{"compound": "[BO2(OH)](HNO3)15(XeF2)16", "space_group": "Cm", "method": "HSE06", "theoretical band gap [eV]": 4.19}
{"compound": "PdCa", "space_group": "Cmcm", "method": "r2SCAN", "states at the Fermi level [per eV per atom]": 0.30}
{"compound": "C9H4FeN2O4", "space_group": "P21/c", "method": "r²SCAN+rVV10", "shear modulus [GPa]": 13.2, "Young's modulus [GPa]": 35.3, "Poisson ratio": 0.33, "density [g/cm³]": 2.23, "hydrostatic bulk modulus [GPa]": 26.0, "universal anisotropy index": 6.9}
{"compound": "diamond cubic elemental silicon", "space_group": "Fd-3m", "system": "Cu interstitial defect (Cu_i)", "method": "r²SCAN with HSE06 band edges", "unpaired electrons (charge +1)": 0.00, "unpaired electrons (charge 0)": 1}
{"compound": "Cd3SeS2", "space_group": "Fdd2", "system": "antisite S on the Cd sublattice (S_Cd), Wyckoff position 16b at (0.01, 0.08, 0.5), most favourable chemical potential limit for the defect", "method": "r²SCAN+rVV10 with HSE06 band edges", "formation energy with Fermi level in mid gap [eV]": 2.15}
{"compound": "ScY2CaAs4", "space_group": "P2/m", "method": "r2SCAN", "elastic constant (C46) [GPa]": 18.9}
{"compound": "Fe2Pt3Co2", "space_group": "C2/m", "method": "optPBE-vdW", "remark": "doubtful: it includes the strain energy of another functional's geometry", "energy of formation [eV/atom]": -0.06}
{"compound": "Hg2MoO6Se", "space_group": "Pbcm", "method": "r2SCAN", "mean Bader basin volume (Hg) [Å³]": 24.2, "mean Bader basin volume (Mo) [Å³]": 9.2, "mean Bader basin volume (Se) [Å³]": 16.1, "mean Bader basin volume (O) [Å³]": 14.0}
{"compound": "Pt3Ca5", "space_group": "I4/mcm", "method": "r2SCAN", "states at the Fermi level per eV per atom of its element (Ca 3d)": 0.23, "states at the Fermi level per eV per atom of its element (Pt 5d)": 0.068}
{"compound": "ReLi5N4", "space_group": "Pmmn", "method": "r²SCAN+rVV10", "elongation of the equilibrium shape": 1.03, "flatness of the equilibrium shape": 1.34, "share of the equilibrium shape on its main form of face [%]": 36, "mean surface energy of the equilibrium shape [J/m²]": 0.96, "formation energy of a 5 nm particle [eV per atom]": -0.723, "sphericity of the equilibrium shape": 0.90}
{"compound": "Ti6C3S2", "space_group": "C2/m", "system": "(100) biaxial strain, ε = -1%", "method": "LDA", "density of states within about 0.4 eV of the Fermi level [states/eV per atom]": 0.518}
{"compound": "C8H12N2O3", "space_group": "P-1", "method": "r²SCAN+rVV10", "mean electron mass [m_e]": 8.30}
{"compound": "(001) Cu2SrSiS4 surface", "space_group": "I-42m", "system": "a half layer of Cu termination above 2 S, from the bulk band edges", "method": "HSE06", "surface electron affinity [eV]": 3.13}
{"compound": "Ti2Hf2C3", "space_group": "C2/m", "method": "Eliashberg theory (on r²SCAN's linear response, with PBEsol's spin-orbit correction)", "Sommerfeld coefficient γ in r2SCAN, with any correction for spin-orbit coupling [mJ/(mol K²)]": 7.07, "superconducting temperature by anisotropic Eliashberg theory in r2SCAN, with any correction for spin-orbit coupling [K]": 0.0, "electron-phonon coupling λ": 0.26, "superconducting temperature by isotropic Eliashberg theory in r2SCAN, with any correction for spin-orbit coupling [K]": 0.0, "product of λ and the phonons' mean square energy in r2SCAN, with any correction for spin-orbit coupling [meV²]": 635, "logarithmic mean energy of the phonons that couple [meV]": 36.3}
{"compound": "CdZnS2", "space_group": "P-4m2", "system": "(112) surface", "method": "the study of adsorption in HSE06 (starting from r²SCAN's structures)", "adsorption energy of CO by HSE06 [eV]": -0.23}
{"compound": "PaCo2Rb2O6", "space_group": "Cm", "method": "r²SCAN+U", "mean field temperature [K]": 52, "Curie Weiss temperature [K]": -98}
{"compound": "cubic Ir3Ge7(100)/tetragonal Cu2CdGeTe4(001) interface", "method": "r²SCAN+rVV10", "shortest distance across [Å]": 2.36, "interface dipole [eV]": 0.0754}
{"compound": "PbCdK2", "space_group": "Cmcm", "system": "p-type carriers", "method": "HSE06 + spin-orbit coupling", "Seebeck coefficient at 900 K (doping 1e+18 per cm³) [μV/K]": -99, "Seebeck coefficient at 900 K (doping 1e+19 per cm³) [μV/K]": -55, "Seebeck coefficient at 900 K (doping 1e+20 per cm³) [μV/K]": 231, "Seebeck coefficient at 900 K (doping 1e+21 per cm³) [μV/K]": 163}
{"compound": "GdSeI", "space_group": "Pmmn", "method": "r²SCAN+rVV10", "mean Bader basin volume (Gd) [Å³]": 17.8, "mean Bader basin volume (Se) [Å³]": 37.5, "mean Bader basin volume (I) [Å³]": 51.7}
{"compound": "AgAsSe2", "space_group": "R-3m", "method": "r2SCAN", "energy above hull [meV/atom]": 69, "cohesive energy [eV/atom]": 2.78, "density [g/cm³]": 6.59}
{"compound": "NbTiBaNaO6", "space_group": "F-43m", "method": "r2SCAN", "quadrupole coupling size (O) [MHz]": 1.18, "highest NQR line (O) [MHz]": 0.344}
{"compound": "cubic boron monoarsenide", "space_group": "F-43m", "system": "arsenic–boron divacancy (V_As–V_B)", "method": "HSE06", "remark": "v_As–v_B can rearrange into a lower defect", "transition level above valence band (+1/0) [eV]": 0.16, "transition level below conduction band (+1/0) [eV]": 1.67}
{"compound": "seleninyl difluoride", "space_group": "Pca21", "method": "r²SCAN+rVV10 shifted to the HSE06 gap", "refractive index at long wavelengths": 1.68, "electronic permittivity": 2.84, "refractive index at 589 nm": 1.71, "birefringence at long wavelengths": 0.030, "birefringence at 589 nm": 0.032, "Abbe number": 37}
{"compound": "HoNaS2", "space_group": "R-3m", "method": "r2SCAN", "mean Bader charge (Na) [e]": 0.87, "mean Bader charge (Ho) [e]": 1.97, "mean Bader charge (S) [e]": -1.42}
{"compound": "monoclinic Nb6C5(11-1)/4H SiC(10-10) interface", "method": "r²SCAN+rVV10", "remark": "this method failed a lab check: work of separation", "work of separation [J/m²]": 3.73}
{"compound": "Ag3AmSe3", "space_group": "R-3", "method": "r2SCAN", "states at Fermi level with spin-orbit coupling [per eV per atom]": 0.55}
{"compound": "cadmium tin diphosphide chalcopyrite", "system": "Cd_Sn + Sn_Cd antisite pair, charge: 0", "method": "r²SCAN+rVV10", "energy to exchange two nearby atoms [eV]": 0.97}
{"compound": "YPd2Ge2", "space_group": "I4/mmm", "method": "r2SCAN", "mean Bader charge (Y) [e]": 1.78, "mean Bader charge (Pd) [e]": -0.63, "mean Bader charge (Ge) [e]": -0.25}
{"compound": "PbTlSe2", "space_group": "R-3m", "method": "rev-vdW-DF2", "volume [Å³/atom]": 28.6}
{"compound": "tantalum monoarsenide", "space_group": "I41md", "method": "r2SCAN", "states at Fermi level with spin-orbit coupling [per eV per atom]": 0.05}
{"compound": "GaPt2", "space_group": "P63/mmc", "method": "r2SCAN", "states at Fermi level with spin-orbit coupling [per eV per atom]": 0.24}
{"compound": "RuHf11N16", "space_group": "P2", "method": "r²SCANh", "net moment [μB/atom]": 0.00}